When tetragonal Ag1 Zn8 in I4/mmm, no. 139 is calculated with r2SCAN, the nearest neighbours (Zn–Zn) is 2.67 Å and the nearest neighbours (Ag–Zn) is 2.77 Å.

When monoclinic Fe1 Mn3 Zr2 in C2, no. 5 is calculated with r2SCAN, the resistivity times mean free path along worst axis is 22.5 ×10⁻¹⁶ Ω m².

We ran r2SCAN+rVV10 on the orthorhombic Y₃Ge₅ (010)/monoclinic Ta₂O₅ (100) interface (remark: this method failed a lab check: work of separation) and found that its work of separation is 1.29 J/m².

When Pm-3m HfRu(110) on R3c BiFeO3(11-20) is calculated with r2SCAN+rVV10, the shortest distance across is 2.03 Å and the interface dipole is -0.57 eV.

We ran a dielectric-dependent hybrid+SOC on the Ba₀.₅Ca₀.₅TiO₃/SrSnO₃ interface, pseudomorphic on KTaO₃(001) (remark: this method failed a lab check: barrier for electrons) and found that its electron barrier from the first layer into the second is 0.266 eV.

We ran r2SCAN on tetragonal Ba4 C2 Cu1 Na1 O10 in I4̄2m, no. 121 and found that its powder d is 1.99 pm/V, its largest d with pump and harmonic polarised alike is 2.72 pm/V and its Miller ratio is 0.128 pm/V.

We ran r2SCAN on orthorhombic Ge1 N5 Ta1 Y2 in Cmc2₁, no. 36 and found that its electron density of states mass is 0.53 m_e, its effective density of conduction states at 300 K is 9.7e+18 per cm³, its distance to the next conduction band is 1.02 eV, its hole mass is 0.86 m_e, its hole density of states mass is 0.90 m_e and its effective density of valence states at 300 K is 2.2e+19 per cm³.

We ran r2SCAN on tetragonal Ir1 Rh2 Ta1 in P4/mmm, no. 123 and found that its colour CIELAB (L*) is 82, its colour CIELAB (a*) is -3, its colour CIELAB (b*) is 1 and its colour CIELAB (C*) is 4.

When indium incorporated on the cadmium sublattice (In(Cd)) in orthorhombic ordered Cd₀.₇₅Zn₀.₂₅O in Pmn2₁, no. 31 (site 4b at 0.25 0.33 0.5, in the growth that favours it most) is calculated with r2SCAN with HSE06 band edges (remark: further charges may be stable; Its formation energy is below zero at every Fermi level, so either the crystal takes up this defect in bulk, or a competing phase that would limit it isn't listed), the formation energy with Fermi level at valence band top (charge +1) is -2.08 eV and the formation energy with Fermi level at valence band top (charge 0) is -0.79 eV.

We ran r2SCAN on orthorhombic Ga5 Sn1 Sr2 in Cmcm, no. 63 and found that its field gradient Vzz (Sn) is -12.1 ×10²¹ V/m² and its field gradient's asymmetry (Sn) is 0.28.

We ran r2SCAN+U on Sr3Mn2WO9 in P-3m1 and found that its shear modulus is 87.7 GPa, its Young's modulus is 222 GPa, its Poisson ratio is 0.27, its density is 6.33 g/cm³, its hydrostatic bulk modulus is 159 GPa and its universal anisotropy index is 0.05.

We ran HSE06 on AsTeCl in R3m and found that its calculated band gap is 1.75 eV.

When tetragonal Au1 Nb1 Pd1 Zn1 in P4mm, no. 99 is calculated with r2SCAN, the bulk modulus is 171 GPa.

When a (101)-oriented K2NiF4-type SRO214 surface (outermost layer Sr, subsurface O) is calculated with r2SCAN, the work function is 2.15 eV.

When orthorhombic Ga3 Ge1 La1 in Cmcm, no. 63 is calculated with r2SCAN, the mean Bader basin volume (La) is 23.6 Å³, the mean Bader basin volume (Ga) is 19.5 Å³ and the mean Bader basin volume (Ge) is 22.5 Å³.

We ran rVV10 on rhombohedral S2 Se1 Te3 Zr3 in R3, no. 146 (remark: without LO-TO splitting) and found that its highest zone-center phonon frequency is 276 cm⁻¹.